Ge1 Se1 Te2 Y4 [No. 10] by r²SCAN+rVV10 -> D(EF) with spin-orbit interaction 0.35 per eV per atom
Zr2NiPt [P21/m] by r²SCAN -> D(EF) with spin-orbit interaction 0.44 per eV per atom, binding energy per atom relative to free atoms (SOC included) 6.05 eV atom⁻¹
Ag1 Au2 Ga2 La1 [No. 164] by r²SCAN -> D(EF) with spin-orbit interaction 0.50 per eV per atom
Cu3 Te4 Zr1 [No. 215] by r²SCAN+rVV10 -> D(EF) with spin-orbit interaction 0.70 per eV per atom
Pd4 Si3 Sn1 [No. 6] by r²SCAN -> D(EF) with spin-orbit interaction 0.26 per eV per atom
Fe9 Sc1 W2 [No. 166] by r²SCAN -> D(EF) with spin-orbit interaction 0.57 per eV per atom, binding energy per atom relative to free atoms (SOC included) 4.96 eV atom⁻¹
Yb2GaAsO6 [C2/m] by r²SCAN -> D(EF) with spin-orbit interaction 1.19 per eV per atom
Au3 Sr2 [No. 166] by r²SCAN -> D(EF) with spin-orbit interaction 0.49 per eV per atom
Ca4 Sn1 Tl3 [No. 123] by r²SCAN -> D(EF) with spin-orbit interaction 0.45 per eV per atom
Au1 Pd4 Y5 [No. 123] by r²SCAN -> D(EF) with spin-orbit interaction 0.59 per eV per atom
Yb5Ru19P12 [P-62m] by r²SCAN -> D(EF) with spin-orbit interaction 1.28 per eV per atom
As1 S3 Ta3 [No. 176] by r²SCAN -> D(EF) with spin-orbit interaction 0.38 per eV per atom
La2 Si4 Ta3 [No. 14] by r²SCAN -> D(EF) with spin-orbit interaction 0.47 per eV per atom, binding energy per atom relative to free atoms (SOC included) 6.06 eV atom⁻¹
Ag2 Br8 Pb1 Ru1 [No. 10] by r²SCAN+rVV10 -> D(EF) with spin-orbit interaction 0.33 per eV per atom
Ca1 Ge6 Ir4 [No. 121] by r²SCAN -> D(EF) with spin-orbit interaction 0.15 per eV per atom
Ag1 Au2 Pd5 [No. 55] by r²SCAN -> D(EF) with spin-orbit interaction 0.75 per eV per atom